Simulation summary

We ran r2SCAN + SOC on potassium cuprate(III) (Cmcm, no. 63) (remark: The undoped crystal's own electrons and holes change the coefficient by 10 μV/K or more up to 10¹⁸ per cm³ at 900 K, and the second set's often at heavier doping and lower temperature too. Those values hang on the gap, and on giving electrons and holes the same relaxation time. r2SCAN usually makes a gap too narrow. HSE06 gives these bands a gap of 2.97 eV) and found that its 600 K intrinsic carrier concentration is 4.6e+15 per cm³ and its 900 K intrinsic carrier concentration is 5.3e+17 per cm³.
We ran r2SCAN + SOC on barium trisulfide (P-42₁m, no. 113) and found that its 900 K intrinsic carrier concentration is 4.3e+15 per cm³.
We ran HSE06 + SOC on BaGe₇P₁₂ (R-3, no. 148) and found that its 900 K intrinsic carrier concentration is 1.4e+16 per cm³.